DFT results

- Mg3Ag2F8 [C2/m]: r2SCAN meta-GGA rms atomic displacement of silver per Cartesian direction at 0 K 0.047 angstrom, rms atomic displacement of magnesium per Cartesian direction at 0 K 0.053 angstrom, rms atomic displacement of fluorine per Cartesian direction at 0 K 0.064 angstrom
- Mn3Mo3B8 [Pmm2]: r2SCAN meta-GGA elastic stiffness constant C11 573 GPa, elastic stiffness constant C12 140 GPa, elastic stiffness constant C13 141 GPa, elastic stiffness constant C22 457 GPa, elastic stiffness constant C23 145 GPa, elastic stiffness constant C33 524 GPa